## Al2SSeTe (space group Cc, no. 9)
PBEsol results
volume of the unit cell: 527.0 Å³
number of formula units Z: 4
volume per atom: 26.35 Å³

## Ti2Re2S7Te (space group Pm)
r2SCAN+D3(BJ) results
volume of the unit cell: 227.4 Å³
number of formula units Z: 1
volume per atom: 18.95 Å³

## tetragonal CaAl<sub>2</sub>S<sub>4</sub> (space group #87)
r2SCAN results
volume of the unit cell: 334.6 Å³
number of atoms in the cell: 14
volume per atom: 23.90 Å³

## MgYLu2O (space group P4/mmm)
r2SCAN results
volume of the unit cell: 106.4 Å³
number of formula units Z: 1

## trigonal ZnIrBr<sub>6</sub> (space group #143)
PBEsol results
volume of the unit cell: 616.9 Å³
number of atoms in the cell: 24
volume per atom: 25.71 Å³

## rhombohedral YCr<sub>2</sub>AlO<sub>6</sub> (space group #146)
HSEsol results
volume of the unit cell (hexagonal axes, Z = 3): 302.3 Å³

## orthorhombic Ca<sub>2</sub>Al<sub>2</sub>O<sub>5</sub> (space group #71)
HSE06 results
volume of the unit cell: 316.8 Å³
number of formula units Z: 2
volume per atom: 17.60 Å³

## Cu2GaAlO4 (space group I-4)
r2SCAN results
volume of the unit cell: 181.1 Å³
number of formula units Z: 2

## orthorhombic Ti<sub>6</sub>O (space group #65)
PBEsol results
volume of the unit cell: 203.1 Å³
number of formula units Z: 2
volume per atom: 14.51 Å³

## tetragonal NbCoAl<sub>5</sub> (space group #123)
r2SCAN results
volume of the unit cell (7 atoms): 106.3 Å³

## hexagonal ScNb<sub>3</sub>O<sub>6</sub> (space group #193)
PBEsol results
volume of the unit cell (20 atoms): 233.2 Å³

## rhombohedral InGa<sub>4</sub>As<sub>2</sub>Sb<sub>3</sub> (space group #160)
r2SCAN results
volume of the unit cell (hexagonal axes): 826.4 Å³
number of formula units Z: 3

## triclinic YBiThO<sub>6</sub> (space group #1)
r2SCAN results
volume of the unit cell: 121.7 Å³
number of atoms in the cell: 9

## monoclinic MgZn<sub>3</sub>O<sub>4</sub> (space group #8)
SevenNet-l3i5 (machine-learned potential) results
volume of the unit cell: 197.9 Å³
number of formula units Z: 2

## Fe2As (space group P4/nmm)
LDA results
volume of the unit cell: 70.83 Å³
number of atoms in the cell: 6

## orthorhombic LaZrO<sub>3</sub> (space group #62)
r2SCAN results
volume of the unit cell (Z = 4): 282.0 Å³